Ag/GaSb(110) contact by DFT-r2SCAN => interfacial energy σ 0.643 J/m^2
Er/AlGaSb2(001) contact by DFT-r2SCAN => interfacial energy σ -2.01 J/m^2